[r2SCAN+rVV10] KIn2PuBr6 in R3: magnetization = 0.16 T
[DFT-r2SCAN] RuOF in P42/m: Pugh's ratio B/G = 3.35, longitudinal wave velocity = 6.17 km s⁻¹, transverse sound velocity = 2.85 km s⁻¹, mean sound velocity v_m = 3.21 km s⁻¹, Debye temperature = 424 K, κ_L,min = 1.3 W/m-K
[DFT-r2SCAN] CKN3O2 in P2_1/c, #14: minimum C–N interatomic distance = 1.17 angstrom, minimum O–N interatomic distance = 1.24 angstrom, minimum K–N interatomic distance = 2.87 angstrom
[PET-OMat-S (machine-learned potential)] La-Cu compound La2Cu in P-3m1, #164: min. optical phonon freq. at Γ (imag. as negative) = 46.14 cm⁻¹
[DFT-r2SCAN] CCo2Sc2Si2 in C2/m, #12: elastic tensor component C46 = 3.6 GPa
[r2SCAN+SOC] GeS4Sc2 in Pnma, #62, holes: thermoelectric power (TEP) at 300 K with doping of 1e+18 per cubic centimetre = 435 μV/K, thermoelectric power (TEP) at 300 K with doping of 1e+19 per cubic centimetre = 244 μV/K, thermoelectric power (TEP) at 300 K with doping of 1e+20 per cubic centimetre = 96 μV/K
[WC] Pt-Sn compound Pt3Sn in P6_3/mmc, #194: calculated bandgap energy = 0.00 eV
[DFT-r2SCAN] Mo-Ni-Rh-Pt compound MoNiRhPt in I-4m2, #119: imaginary dielectric function ε_2 (interband only) at 0.5 eV = 48, imaginary dielectric function ε_2 (interband only) at 0.75 eV = 53, imaginary dielectric function ε_2 (interband only) at 1 eV = 40, imaginary dielectric function ε_2 (interband only) at 1.25 eV = 45, imaginary dielectric function ε_2 (interband only) at 1.5 eV = 48, imaginary dielectric function ε_2 (interband only) at 2 eV = 45